Simulation summary

r²SCAN+rVV10 with HSE06 band edges gives a Si_Ga center in luzonite-type InGa3As4 (in the growth environment that most promotes this defect) (remark: further charges may be stable) a defect formation energy at mid-gap of 0.23 eV.
r²SCAN+rVV10 with HSE06 band edges predicts that interstitial In in In3AlSb4 in P-43m (in the growth that favours it most) (remark: further charges may be stable) has a defect formation energy at mid-gap of 1.67 eV.
r²SCAN with HSE06 band edges predicts that a F_S center in monoclinic Cu2 In2 S3 Te1 in C2 (Wyckoff position 4c at (0.25, 0.73, 0.73), growth conditions giving the defect its lowest formation energy) (remark: further charges may be stable) has a defect formation energy at mid-gap of 0.85 eV.
r²SCAN with HSE06 band edges gives a Co_Mg center in rhombohedral Mg2 S1 Se1 in R-3m (in the growth environment that most promotes this defect) a defect formation energy at mid-gap of 0.62 eV.
r²SCAN with HSE06 band edges predicts that a V_Cu center in orthorhombic Cu2 Mo1 O4 in Fddd (in the growth environment that most promotes this defect) (remark: further charges may be stable) has a defect formation energy at mid-gap of 0.02 eV.
r²SCAN with HSE06 band edges predicts that a V_Al center in hexagonal Al1 B1 Ba1 F2 O3 in P-62c (in the growth environment that most promotes this defect) has a defect formation energy at mid-gap of 1.85 eV.
r²SCAN with HSE06 band edges gives S vacancy in La2Cu2O2TeS in P4mm (in the growth that favours it most) (remark: further charges may be stable) a defect formation energy at mid-gap of 1.81 eV.
r²SCAN+rVV10 with HSE06 band edges predicts that a Sn_Te center in monoclinic O2 Te1 in C2/c (in the growth environment that most promotes this defect) (remark: further charges may be stable) has a defect formation energy at mid-gap of 2.78 eV.
r²SCAN+rVV10 with HSE06 band edges gives a Cl_S center in monoclinic S3 Sb2 in C2/m (4i, frac. coords. 0.43 0 0.66, growth conditions minimizing the defect's E_form) (remark: further charges may be stable) a defect formation energy at mid-gap of 0.36 eV.
r²SCAN with HSE06 band edges gives an Al_Sn center in LiNbO3-type ZnSnO3 (in the growth environment that most promotes this defect) a defect formation energy at mid-gap of 1.75 eV.
r²SCAN with HSE06 band edges gives Si on C's site in CaC2 in I4/mmm (in the growth that favours it most) (remark: further charges may be stable) a defect formation energy at mid-gap of -0.47 eV.
r²SCAN with HSE06 band edges gives O vacancy in CaAl4O7 in C2/c (site 4e at 0 0.47 0.25, in the growth that favours it most) (remark: further charges may be stable) a defect formation energy at mid-gap of 0.29 eV.
r²SCAN with HSE06 band edges predicts that a Li_Ca center in monoclinic Ba3 Ca2 N6 Si2 in C2/c (in the growth environment that most promotes this defect) (remark: further charges may be stable) has a defect formation energy at mid-gap of 0.89 eV.
r²SCAN+rVV10 with HSE06 band edges predicts that F on S's site in TlGeS2 in Pnma (site 4c at 0.01 0.25 0.92, in the growth that favours it most) has a defect formation energy at mid-gap of 0.57 eV.
r²SCAN with HSE06 band edges gives an Al_i center in rhombohedral Al1 Ga3 O6 in R-3 (in the growth environment that most promotes this defect) (remark: further charges may be stable) a defect formation energy at mid-gap of 0.40 eV.
r²SCAN with HSE06 band edges gives a Gd_Cu center in orthorhombic Ba1 Cu6 Ge2 S8 in Pbcm (8e position (0.44, 0.59, 0.55), grown under conditions most conducive to this defect) (remark: further charges may be stable) a defect formation energy at mid-gap of 2.30 eV.